Calculated properties

Crystal & Case & Method & Remark & Highest power factor over relaxation time (600 K) [×10¹⁰ W/(m K² s)] & Highest power factor over relaxation time (900 K) [×10¹⁰ W/(m K² s)] \\
\hline
Hf₂InC MAX phase & p-type conduction & r2SCAN + spin-orbit coupling & The undoped crystal's own electrons and holes change the coefficient by 10 μV/K or more up to 10²¹ per cm³ at 300 K, up to 10²¹ at 600 K and up to 10²¹ at 900 K, and the second set's often at heavier doping and lower temperature too. Those values hang on the overlap, and on giving electrons and holes the same relaxation time. r2SCAN can close a real gap & 0.98 & 2.9 \\